Compound	Symmetry	Functional	Remark	Result
orthorhombic VCoO4	Cmcm	r2SCAN+rVV10	-	volume of the unit cell 250.6 Å³; number of formula units Z 4
monoclinic InSbS4	P2/m	MACE-MPA-0+D3(BJ) (machine-learned potential)	doubtful: it relaxed to a cell whose proportions differ from the given one's by over 8%	volume of the conventional unit cell 130.4 Å³; number of atoms in the cell 6; volume per atom 21.73 Å³
Zr4SiN3	P63/mmc	r²SCAN	-	unit-cell volume (Z = 2) 220.2 Å³
cubic Ir2VMg	Fm-3m	GGA-PBE	-	cell volume V (Z = 4) 230.2 Å³; volume per atom 14.39 Å³